## Ba-Sr-Ca compound BaSr₁₂Ca₅ [C2/m, monoclinic]
r2SCAN meta-GGA results
atomisation energy per atom: 1.88 eV per atom
density: 2.40 g/cm^3

## Ce₅Ga₂Ge (cerium gallium germanide) [I4/mcm, tetragonal]
r2SCAN meta-GGA results
atomisation energy per atom: 4.25 eV per atom

## Ba-Sr-Ca compound Ba₄Sr₈Ca [R3̄m, rhombohedral]
r2SCAN meta-GGA results
atomisation energy per atom: 1.88 eV per atom
density: 2.88 g/cm^3

## Ba₄PtP (barium platinum phosphide) [P2/m, monoclinic]
r2SCAN+rVV10 results
atomisation energy per atom: 3.90 eV per atom
density: 4.52 g/cm^3
formation energy with SOC: -0.782 eV per atom